First-principles data

r2SCAN run on ZnBe₂Cl₆ [C2/c] finished: closest Be–Cl contact distance = 2.02 angstrom, closest Zn–Cl contact distance = 2.27 angstrom
r2SCAN run on Ta₂MoFe [P4/mmm] finished: cell volume per atom = 15.5 Å³ per atom
r2SCAN run on La4Rh2Pd [I-42d] finished: interband contribution to ε2 at 3 eV = 16, interband contribution to ε2 at 5 eV = 7.7
r2SCAN+rVV10 with HSE06 band edges run on HfP2S6 [Fdd2], F on S's site, site 16b at 0.01 0.27 0.33, in the growth that favours it most finished: formation energy at the VBM for charge state +1 = 0.27 eV, formation energy at the VBM for charge state 0 = 1.53 eV, formation energy at the VBM for charge state -1 = 2.88 eV
r2SCAN run on HfCu₂Zn₁₀ [Fmmm] finished: principal EFG component Vzz at the Hf site = -5.72 ×10²¹ V/m², asymmetry parameter of the electric field gradient at Hf = 0.03, unsigned quadrupole coupling constant (QCC) of Hf = 466 MHz, Hf NQR frequency ν_NQR (highest line) = 99.8 MHz, principal EFG component Vzz at the Cu site = -1.52 ×10²¹ V/m², asymmetry parameter of the electric field gradient at Cu = 0.91
HSE06 run on MgCd3Te4 [Cm], (010) surface, 6.9 Å film finished: valence band maximum below the vacuum level = 6.04 eV
HSE06 run on Ba₂CaO₂F₂ (101) surface [I4/mmm], terminated by CaO over F, from the bulk band edges finished: surface electron affinity (EA) = 0.27 eV
GW (G0W0@r2SCAN) run on Si(CN₂)₂ [Pn3̄m], start: r²SCAN finished: calculated Eg = 6.99 eV
r2SCAN run on Li₂CeHfSe₄ [P2/m] finished: ρλ product along the least favorable axis = 71.3 ×10⁻¹⁶ Ω m², current spin polarisation P = 0.0 %
r2SCAN run on Ti₆CoGe₂ [P6̄2m] finished: elastic stiffness C11 = 248 GPa, elastic stiffness C12 = 82.9 GPa, elastic stiffness C13 = 109 GPa, elastic stiffness C33 = 166 GPa, elastic stiffness C44 = 95.8 GPa
HSE06 run on o-HfO₂ [Pca2₁], (Vac_O–La_Hf) defect complex finished: Eb (energy released on pairing) for Fermi level in the middle of the gap = 1.31 eV, Eb (energy released on pairing) for neutral defects = 4.22 eV
PBEsol run on Hg2SnSiAs4 [I-4], +2% biaxial strain in the (001) plane, other dimensions held finished: lowest Γ-point phonon frequency excluding acoustic modes (imaginary reported as negative) = 26.11 cm^-1